Simulation summary

1. Ca2Hg2SiGe in P-6m2: PBEsol minimum optical phonon frequency ω_min at the Γ point (imaginary modes negative) -83.02 1/cm
2. VMgF6 in Fm-3m: LDA density of states within about 0.2 eV of the Fermi energy 0.883 states/eV per atom, near-EF spin polarization 100 %, largest on-site spin moment 0.766 Bohr magnetons
3. Fm-3m NdS(100) on Fm-3m Cu(111), fit 3: r2SCAN+rVV10 work of separation W_sep 1.62 J m-2, shortest distance across the interface 2.77 Å, ΔΦ (NdS relative to Cu) -2.63 eV
4. KClF6 in R-3: r2SCAN average vibrational frequency of the potassium atoms 96 1/cm, average vibrational frequency of the chlorine atoms 469 1/cm, average vibrational frequency of the fluorine atoms 237 1/cm
5. amorphous Si oxynitride with 42% N: r2SCAN+rVV10 (remark: a learned potential made the glass; the cells have voids) mean Born effective charge of nitrogen -2.11 e, mean Born effective charge of oxygen -1.79 e, mean Born effective charge of silicon 3.20 e
6. VNi5Pt6 in Cmmm: r2SCAN magnitude of the V spin magnetic moment with spin-orbit coupling 0.69 Bohr magnetons, magnitude of the Pt spin magnetic moment with spin-orbit coupling 0.23 Bohr magnetons, net spin moment with SOC 4.34 μB per formula unit
7. Ga2ZnPo4 in P-42m: r2SCAN+rVV10 average electron effective mass 0.05 m_0
8. AuRb3I2 in Immm: r2SCAN+rVV10 electric field gradient Vzz at I 1.14 ×10²¹ V/m², (Vxx − Vyy)/Vzz at the I site 0.17, magnitude of e²qQ/h at the I site 19.0 MHz, highest I NQR frequency 5.66 MHz
9. Au3Mn in Pm-3m: PBEsol+DMFT (remark: not the ground state) max. long-lived d moment (PM state) 3.942 Bohr magnetons, maximum equal-time d-shell moment 4.006 Bohr magnetons
10. Ga4SiO8 in C2/m, positive charge carriers (holes): r2SCAN + spin-orbit coupling (remark: The holes are so heavy that they may hop rather than move in bands, which the calculation assumes) (S²σ/τ)_max at T = 300 K 8.3 ×10¹⁰ W/(m K² s), (S²σ/τ)_max at T = 600 K 13 ×10¹⁰ W/(m K² s), (S²σ/τ)_max at T = 900 K 16 ×10¹⁰ W/(m K² s)
11. BiCa in P63/mmc: r2SCAN+rVV10 optical reflectivity R at 450 nm 42 %, optical reflectivity R at 550 nm 35 %, optical reflectivity R at 633 nm 49 %, optical reflectivity R at 650 nm 49 %
12. TlLiHPO3 in C2, N-for-O substitution, Wyckoff site 4c, atomic coordinates 0.15, 0.56, 0.59: r2SCAN+rVV10 with HSE06 band edges (remark: further charges may be stable) (0/+) level relative to the valence band maximum 1.25 eV, (0/+) level's depth below the conduction band minimum 3.89 eV, (-/0) level relative to the valence band maximum 1.88 eV, (-/0) level's depth below the conduction band minimum 3.26 eV